Simulation summary

[r2SCAN meta-GGA] Y₃RuPt₂In₂Sn (space group No. 38): elastic constant C44 = 44.6 GPa, elastic constant C55 = 52.8 GPa, elastic constant C66 = 52.6 GPa
[r2SCAN meta-GGA] Mn3Pt7 (space group C2/m): elastic constant C11 = 316 GPa, elastic constant C12 = 181 GPa, elastic constant C13 = 134 GPa, elastic constant C22 = 287 GPa, elastic constant C23 = 166 GPa, elastic constant C33 = 336 GPa